Formula  Space group  Method  E_f [eV atom⁻¹]
Na4U3S8  R-3m  r2SCAN+rVV10  -1.6
CoRu2O4  Fd-3m  r2SCAN+U  -1.1
LiPd3Si2  P21/m  r2SCAN meta-GGA  -0.6
Sr7LaSi16  P6/mmm  r2SCAN+rVV10  -0.4
TlNiVBr6  C2  r2SCAN+U+rVV10  -0.9
KAlSi  P4/nmm  r2SCAN meta-GGA  -0.2
Zr2Ru3IrSi2Ge  Amm2  BEEF-vdW  -0.7
LaScAl2O6  Imm2  MACE-MPA-0 (machine-learned potential)  -3.4
KCu4AsS4  P21  GGA-PBEsol  -0.4
FeCoSn2Si2  C2  GGA-PBEsol  -0.1
Ti2NbGa3  Cmmm  r2SCAN meta-GGA  -0.5
V2Sn  I4/mmm  OFR2  -0.1
CaCo2Si2  P4/nmm  r2SCAN meta-GGA  -0.4
Cs3Ag2HgF9  P-3m1  r2SCAN meta-GGA  -2.1
orthorhombic strontium tin oxide  Pnma  r2SCAN+rVV10  -2.6
Ti12Sb3Te  Pmmm  r2SCAN meta-GGA  -0.4